r2SCAN+rVV10 shifted to the HSE06 gap run on KPbAlCl6 in P312 finished: refractive index at long wavelengths = 1.77, electronic permittivity = 3.14, refractive index at 589 nm = 1.81, birefringence at long wavelengths = 0.072, birefringence at 589 nm = 0.080, Abbe number = 30
r2SCAN+rVV10 shifted to the HSE06 gap run on SnH5C2PO3 in Cc finished: refractive index at long wavelengths = 1.74, electronic permittivity = 3.02, refractive index at 589 nm = 1.77, birefringence at long wavelengths = 0.019, birefringence at 589 nm = 0.022, Abbe number = 34
r2SCAN+rVV10 shifted to the HSE06 gap run on PdAl2Cl8 in P21/c finished: refractive index at long wavelengths = 1.74, electronic permittivity = 3.04, refractive index at 589 nm = 1.78, birefringence at long wavelengths = 0.112, birefringence at 589 nm = 0.133, Abbe number = 23
r2SCAN+rVV10 shifted to the HSE06 gap run on C22H34Co2N2O20 in P-1 finished: refractive index at long wavelengths = 1.65, electronic permittivity = 2.71, refractive index at 589 nm = 1.67, birefringence at long wavelengths = 0.241, birefringence at 589 nm = 0.262, Abbe number = 37
r2SCAN shifted to the HSE06 gap run on Ca(HF)(AsF6)2 in P21/c finished: refractive index at long wavelengths = 1.39, electronic permittivity = 1.92, refractive index at 589 nm = 1.39, birefringence at long wavelengths = 0.016, birefringence at 589 nm = 0.017, Abbe number = 100
r2SCAN+rVV10 shifted to the HSE06 gap run on RbAgNpBr6 in P-31c finished: refractive index at long wavelengths = 1.83, electronic permittivity = 3.33, refractive index at 589 nm = 1.91, birefringence at long wavelengths = 0.030, birefringence at 589 nm = 0.062, onset of direct absorption at 1 per μm = 2.44 eV
r2SCAN+U shifted to the HSE06 gap run on K2USbO6 in Fm-3m finished: refractive index at long wavelengths = 1.93, electronic permittivity = 3.73, refractive index at 589 nm = 1.97, Abbe number = 34, onset of direct absorption at 1 per μm = 4.92 eV, calculated onset above band gap = 1.35 eV
r2SCAN shifted to the HSE06 gap run on NaNp5S8 in I-4 finished: refractive index at long wavelengths = 2.84, electronic permittivity = 8.07, refractive index at 589 nm = 3.64, birefringence at long wavelengths = 0.047, birefringence at 589 nm = 0.368, onset of direct absorption at 1 per μm = 1.96 eV
r2SCAN shifted to the HSE06 gap run on SrYAgS3 in Pnma finished: refractive index at long wavelengths = 2.40, electronic permittivity = 5.76, refractive index at 589 nm = 2.54, birefringence at long wavelengths = 0.047, birefringence at 589 nm = 0.054, onset of direct absorption at 1 per μm = 3.02 eV
r2SCAN+U shifted to the HSE06 gap run on NaScVCl6 in P-31c finished: refractive index at long wavelengths = 1.77, electronic permittivity = 3.15, refractive index at 589 nm = 1.81, birefringence at long wavelengths = 0.042, birefringence at 589 nm = 0.054, Abbe number = 25
r2SCAN shifted to the HSE06 gap run on MgAl6O10 in Cm finished: refractive index at long wavelengths = 1.68, electronic permittivity = 2.81, refractive index at 589 nm = 1.69, birefringence at long wavelengths = 0.005, birefringence at 589 nm = 0.005, Abbe number = 80; vs experiment: MgAl6O10 (spinel, Fd-3m): refractive index = 1.7266 (at 589 nm, synthetic)
r2SCAN+U shifted to the HSE06 gap run on YMnGaO5 in Pbam finished: refractive index at long wavelengths = 2.15, electronic permittivity = 4.63, refractive index at 589 nm = 2.23, birefringence at long wavelengths = 0.127, birefringence at 589 nm = 0.151, Abbe number = 20
r2SCAN+rVV10 shifted to the HSE06 gap run on C11H10Cl4N2Pd in P-1 finished: refractive index at long wavelengths = 1.88, electronic permittivity = 3.52, refractive index at 589 nm = 1.94, birefringence at long wavelengths = 0.469, birefringence at 589 nm = 0.545, Abbe number = 17
r2SCAN+U shifted to the HSE06 gap run on Co6OF11 in Amm2 finished: refractive index at long wavelengths = 1.68, electronic permittivity = 2.83, refractive index at 589 nm = 1.75, birefringence at long wavelengths = 0.248, birefringence at 589 nm = 0.364, onset of direct absorption at 1 per μm = 2.59 eV
r2SCAN+U shifted to the HSE06 gap run on TlCeCu2F8 in I422 finished: refractive index at long wavelengths = 1.87, electronic permittivity = 3.51, birefringence at long wavelengths = 0.204, birefringence at 589 nm = 1.772, onset of direct absorption at 1 per μm = 1.92 eV
r2SCAN+rVV10 shifted to the HSE06 gap run on RhIrBr6 in C2 finished: refractive index at long wavelengths = 2.45, electronic permittivity = 6.00, refractive index at 589 nm = 2.71, birefringence at long wavelengths = 0.194, birefringence at 589 nm = 0.274, onset of direct absorption at 1 per μm = 2.46 eV
r2SCAN+rVV10 shifted to the HSE06 gap run on Cs2PBr5 in I4mm finished: refractive index at long wavelengths = 1.98, electronic permittivity = 3.91, refractive index at 589 nm = 2.09, birefringence at long wavelengths = 0.244, birefringence at 589 nm = 0.332, Abbe number = 10
r2SCAN shifted to the HSE06 gap run on NbSiO4 in I41/amd finished: refractive index at long wavelengths = 2.02, electronic permittivity = 4.09, refractive index at 589 nm = 2.10, birefringence at long wavelengths = 0.119, birefringence at 589 nm = 0.110, onset of direct absorption at 1 per μm = 2.62 eV
r2SCAN+rVV10 shifted to the HSE06 gap run on BaMgCdCl6 in P-31c finished: refractive index at long wavelengths = 1.71, electronic permittivity = 2.93, refractive index at 589 nm = 1.74, birefringence at long wavelengths = 0.008, birefringence at 589 nm = 0.008, Abbe number = 44
r2SCAN+rVV10 shifted to the HSE06 gap run on Cs2NaVSe4 in P21/m finished: refractive index at long wavelengths = 2.28, electronic permittivity = 5.19, refractive index at 589 nm = 2.79, birefringence at long wavelengths = 0.041, birefringence at 589 nm = 0.324, onset of direct absorption at 1 per μm = 2.16 eV
r2SCAN+rVV10 shifted to the HSE06 gap run on NH4Sb(PO4)F·H2O in P-1 finished: refractive index at long wavelengths = 1.67, electronic permittivity = 2.80, refractive index at 589 nm = 1.70, birefringence at long wavelengths = 0.093, birefringence at 589 nm = 0.104, Abbe number = 40
r2SCAN+rVV10 shifted to the HSE06 gap run on RbSrIrCl6 in P312 finished: refractive index at long wavelengths = 1.72, electronic permittivity = 2.96, refractive index at 589 nm = 1.75, birefringence at long wavelengths = 0.012, birefringence at 589 nm = 0.013, Abbe number = 33
r2SCAN+U shifted to the HSE06 gap run on YCrWO6 in Pna21 finished: refractive index at long wavelengths = 2.20, electronic permittivity = 4.85, refractive index at 589 nm = 2.27, birefringence at long wavelengths = 0.096, birefringence at 589 nm = 0.116, Abbe number = 23
r2SCAN shifted to the HSE06 gap run on La2O2Se in P63/mmc finished: refractive index at long wavelengths = 2.23, electronic permittivity = 4.97, refractive index at 589 nm = 2.31, birefringence at long wavelengths = 0.062, birefringence at 589 nm = 0.067, Abbe number = 21
r2SCAN shifted to the HSE06 gap run on CuAlTeSe in I212121 finished: refractive index at long wavelengths = 2.69, electronic permittivity = 7.25, refractive index at 589 nm = 2.97, birefringence at long wavelengths = 0.013, birefringence at 589 nm = 0.023, onset of direct absorption at 1 per μm = 1.91 eV
r2SCAN shifted to the HSE06 gap run on FrHgF4 in C2/c finished: refractive index at long wavelengths = 1.78, electronic permittivity = 3.16, refractive index at 589 nm = 2.10, birefringence at long wavelengths = 0.162, birefringence at 589 nm = 0.703, onset of direct absorption at 1 per μm = 2.12 eV
r2SCAN shifted to the HSE06 gap run on SrTi(AsO4)2 in C2/m finished: refractive index at long wavelengths = 1.84, electronic permittivity = 3.39, refractive index at 589 nm = 1.88, birefringence at long wavelengths = 0.050, birefringence at 589 nm = 0.055, Abbe number = 30
r2SCAN+U shifted to the HSE06 gap run on MgFeScO4 in Imma finished: refractive index at long wavelengths = 1.96, electronic permittivity = 3.85, refractive index at 589 nm = 2.01, birefringence at long wavelengths = 0.039, birefringence at 589 nm = 0.043, Abbe number = 26
r2SCAN+U shifted to the HSE06 gap run on MnFe(BO3)2 in P-1 finished: refractive index at long wavelengths = 2.07, electronic permittivity = 4.27, refractive index at 589 nm = 2.18, birefringence at long wavelengths = 0.207, birefringence at 589 nm = 0.245, onset of direct absorption at 1 per μm = 2.61 eV
r2SCAN+rVV10 shifted to the HSE06 gap run on Cu2As4S3Cl2 in P21/m finished: refractive index at long wavelengths = 2.61, electronic permittivity = 6.82, refractive index at 589 nm = 2.83, birefringence at long wavelengths = 0.127, birefringence at 589 nm = 0.173, onset of direct absorption at 1 per μm = 2.79 eV
r2SCAN shifted to the HSE06 gap run on GdGaF6 in R-3 finished: refractive index at long wavelengths = 1.43, electronic permittivity = 2.04, refractive index at 589 nm = 1.44, birefringence at long wavelengths = 0.002, birefringence at 589 nm = 0.002, Abbe number = 110
r2SCAN shifted to the HSE06 gap + spin-orbit coupling run on Li3Y2ScTe6 in C2/m finished: refractive index at long wavelengths = 2.81, electronic permittivity = 7.90, refractive index at 589 nm = 3.45, birefringence at long wavelengths = 0.162, birefringence at 589 nm = 0.474, onset of direct absorption at 1 per μm = 2.03 eV